- Ba4Al5 in P6_3/mmc: DFT (r2SCAN) net magnetization 0.09 μB/atom
- Bi3InTa4O16 in P2: hybrid DFT (HSE06) net magnetization 0.00 μB/atom
- Tl2SrPu3O12 in P-1: r2SCAN+U net magnetization 0.11 μB/atom
- Cr in Im-3m: vdW-DF2 (remark: in its own antiferromagnetic order) net magnetization 0.00 μB/atom
- GaZrNbO6 in I-4: DFT (r2SCAN) net magnetization 0.00 μB/atom
- Pt2FeCo in Imm2: HSEsol net magnetization 1.59 μB/atom
- L12 MnNi3 in Pm-3m: DFT (r2SCAN) net magnetization 1.39 μB/atom; vs experiment: saturation moment per atom 1.1 μB (Cu3Au type, 0 K, ordered state)
- TiGeMoS4 in P1: r2SCAN+rVV10 net magnetization 0.00 μB/atom
- Ba2Ti2Te5 in P-1: DFT (r2SCAN) (remark: the magnetic order is undecided) net magnetization 0.22 μB/atom
- CuV3O8 in C2/m, biaxially strained by +1% in the (010) plane, cell otherwise fixed: DFT (r2SCAN) (remark: doubtful: the result may have an error that comes from the set-up or the analysis) net magnetization 0.15 μB/atom
- Ti3Te4 in R-3m: hybrid DFT (HSE06) net magnetization 0.57 μB/atom
- SrI2 in Pnma: DFT (r2SCAN) net magnetization 0.00 μB/atom
- antiperovskite Mn3SnN: DFT (r2SCAN) net magnetization 0.00 μB/atom; vs experiment: saturation moment per atom 0.396 μB (perovskite, ferromagnetic, per Mn atom)
- TiMo3N4 in P63mc: DFT (r2SCAN) net magnetization 0.00 μB/atom
- CrMnCu6 in P4/mmm: DFT-PBEsol (remark: not the ground state) net magnetization 1.01 μB/atom
- SnVAsO6 in P312: SOGGA (remark: not the ground state) net magnetization 0.20 μB/atom
- Sc5Al2Te2 in Cmce: DFT (r2SCAN) net magnetization 0.19 μB/atom
- V2Se3 in Cm, (010) surface, 20.6 Å thick film: DFT-PBEsol net magnetization 0.09 μB/atom
- RbAuPaTe3 in Cmcm: r2SCAN+rVV10 net magnetization 0.00 μB/atom
- Fe2Nb2O7 in C2/m: DFT (r2SCAN) net magnetization 0.73 μB/atom
- CsRb2Al3Si14 in R-3: LAK net magnetization 0.00 μB/atom
- CsCuUTe3 in Cmcm: r2SCAN+rVV10 net magnetization 0.00 μB/atom
- chalcopyrite CuFeS2: DFT (r2SCAN) net magnetization 0.00 μB/atom
- MnNi5 in Cm: DFT (r2SCAN) net magnetization 1.21 μB/atom
- Y2Sn3S6 in C2/m: HSE06+D3 net magnetization 0.00 μB/atom
- Fe2Pt in Fd-3m, spins up-up-down-down: EV93 net magnetization 0.00 μB/atom
- MgTiZn in P4/nmm: DFT (r2SCAN) net magnetization 0.00 μB/atom
- Ti6CN5 in R32: hybrid DFT (HSE06) net magnetization 0.41 μB/atom
- SiS2 in Ibam: hybrid DFT (HSE06) net magnetization 0.00 μB/atom
- AgInZrTe4 in Pnma: r2SCAN+rVV10 net magnetization 0.00 μB/atom
- Cd5P2I4 in Pm: r2SCAN+rVV10 net magnetization 0.00 μB/atom
- NaSnS2 in R-3m: r2SCAN+rVV10 net magnetization 0.00 μB/atom